Calculated properties

r²SCAN+rVV10 predicts that C22H34Co2N2O20 (space group P-1) has an opposite-spin valence band edge below the VBM of 0.71 eV and an energy separation between the spin-up and spin-down conduction band minima of 0.16 eV.
r²SCAN+U gives Bi25MnO40 (space group C2) an opposite-spin valence band edge below the VBM of 0.00 eV and an energy separation between the spin-up and spin-down conduction band minima of 0.19 eV.
r²SCAN+rVV10 predicts that Rb2Cr2TiSe6 (space group C2/m) has an opposite-spin valence band edge below the VBM of 0.07 eV and an energy separation between the spin-up and spin-down conduction band minima of 0.04 eV.
r²SCAN+rVV10 predicts that C20H24CuN18O8 (space group P-1) has an opposite-spin valence band edge below the VBM of 0.35 eV and an energy separation between the spin-up and spin-down conduction band minima of 1.90 eV.